{"formula": "VNi15Sn4", "sg": "P4/mmm", "xc": "r²SCAN", "unit cell volume [Å³]": 244.0, "number of atoms in the cell": 20}
{"formula": "KAuTe", "sg": "P63/mmc, #194", "xc": "PBEsol", "volume of the conventional unit cell [Å³]": 184.3, "number of formula units Z": 2}
{"formula": "Nd3SrN", "sg": "Pm-3m, #221", "xc": "MACE-MPA-0 (machine-learned potential)", "unit cell volume [Å³]": 144.4, "number of formula units Z": 1}
{"formula": "In5Si2", "sg": "P-3m1, #164", "xc": "r²SCAN", "unit cell volume [Å³]": 186.1, "number of formula units Z": 1}
{"formula": "GaAlAsSb", "sg": "R3m, #160", "xc": "PBE", "unit cell volume (hexagonal axes, 12 atoms) [Å³]": 320.7, "volume per atom [Å³]": 26.73}
{"formula": "Ca3La2Rh2", "sg": "C2/m, #12", "xc": "r²SCAN", "unit cell volume [Å³]": 425.9, "number of atoms in the cell": 14, "volume per atom [Å³]": 30.42}
{"formula": "Mn2Pt2AlSi", "sg": "P21/m, #11", "xc": "r²SCAN", "unit-cell volume (12 atoms) [Å³]": 178.1, "volume per atom [Å³]": 14.84}
{"formula": "Sn2PbSeTe2", "sg": "P3m1", "xc": "PBE", "unit-cell volume (Z = 1) [Å³]": 192.5}